compound & space group & method & Curie temperature (Tc) [K] & mean-field critical temperature [K] & Curie–Weiss temperature [K] & magnon band width [meV] \\
\hline
cubic TcMgSr$_{2}$O$_{6}$ & Fm-3m & r2SCAN & 304 & 395 & 395 & 284 \\